With PBE0, we obtain for substitutional C on the O site complexed with substitutional C on the O site in monoclinic Ga2O3 (remark: C_O–C_O(+4) may not be converged; the host may rearrange around C_O–C_O(+4)) a binding energy (positive means attraction) for (C_{O}–C_{O})^{4+} formed from C_{O}^{0} + C_{O}^{4+} of 2.07 eV.
Calculations on CrCe2Cs2Se6 (C2/m, no. 12) with r2SCAN+rVV10 yield a density of states at the Fermi level of 0.96 per eV per atom.
With r²SCAN, we obtain for Cu3Co (I4/mmm, no. 139) a theoretical E_gap of 0.00 eV.
Calculations on KLiMgO2 (C2/m) with MS1 yield a theoretical largest spacing between adjacent energy levels near the Fermi level of 4.083 eV and a theoretical energy gap between occupied and unoccupied states of 4.083 eV.
With r²SCAN, we obtain for Ru-99 Mossbauer data on Ga2Ru2YLa (P-3m1, no. 164) a Ru Mössbauer shift δ (w.r.t. Ru metal) of -0.09 mm/s, an e²qQ for Ru of 0.60 mm/s, an electric field gradient V_zz at Ru of 7.76 ×10²¹ V/m² and a quadrupole asymmetry parameter for ruthenium of 0.00.
With r²SCAN, we obtain for AlGa2AgSc4 (R-3m, no. 166) an ε_2^inter(3 eV) of 14 and an ε_2^inter(5 eV) of 7.6.
With r2SCAN+rVV10, we obtain for Y3Ba2S6 (C2/m, no. 12) a single-crystal elastic constant C11 of 103 GPa, a single-crystal elastic constant C12 of 30.3 GPa, a single-crystal elastic constant C13 of 38.2 GPa, a single-crystal elastic constant C22 of 103 GPa, a single-crystal elastic constant C23 of 38.4 GPa and a single-crystal elastic constant C33 of 102 GPa.
With AM05, we obtain for Pt3TaSc2 (Immm, no. 71) a density of electronic states g(E) within roughly 0.2 eV on either side of the Fermi level of 0.546 states/eV per atom.
Calculations on a Ba-site vacancy in Y2BaSi2O7F2 (P-1, no. 2) with r2SCAN with HSE06 band edges yield a zero-phonon line (ZPL) for electron capture at q = -1 of 4.93 eV, a relaxation energy E_rel (electron capture, initial charge -1) of 1.27 eV, an average phonon energy ⟨ħω⟩ for electron trapping at a defect of charge -1 of 71 meV, a Huang–Rhys factor S (lower bound, electron capture, q = -1) of 18.1, a classical barrier for electron capture by multiphonon emission at a center of charge -1 of 2.63 eV and a PL peak position for radiative electron capture by the -1 charge state of 3.66 eV.
Calculations on monoclinic MgMoO4 (010)/monoclinic BiVO4 (11-1) with r2SCAN+rVV10 yield an ideal work of separation of 0.368 J/m², a minimum interfacial distance of 2.04 Å and a dipole-induced potential shift at the interface of 0.514 eV.
Calculations on Sc4C2BiP (P-6m2) with r²SCAN yield a Sc 3d projected DOS at the Fermi level (states/eV per Sc atom) of 0.10, a C 2p projected DOS at the Fermi level (states/eV per C atom) of 0.034, a Bi 6s projected DOS at the Fermi level (states/eV per Bi atom) of 0.017, a Bi 6p projected DOS at the Fermi level (states/eV per Bi atom) of 0.32 and a P 3p projected DOS at the Fermi level (states/eV per P atom) of 0.39.
With r2SCAN with spin–orbit coupling, we obtain for positive charge carriers (holes) in antiperovskite InNd3C (remark: The undoped crystal's own electrons and holes change the coefficient by 10 μV/K or more up to 10²¹ per cm³ at 300 K, up to 10²¹ at 600 K and up to 10²¹ at 900 K, and the second set's often at heavier doping and lower temperature too. Those values hang on the overlap, and on giving electrons and holes the same relaxation time. r2SCAN can close a real gap. In the DFT code and without spin-orbit coupling, HSE06 gives these bands no gap) a 600 K Seebeck coefficient when doped to 1e+18 carriers per cubic centimeter of 25 uV/K, a 600 K Seebeck coefficient when doped to 1e+19 carriers per cubic centimeter of 26 uV/K, a 600 K Seebeck coefficient when doped to 1e+20 carriers per cubic centimeter of 31 uV/K and a 600 K Seebeck coefficient when doped to 1e+21 carriers per cubic centimeter of 65 uV/K.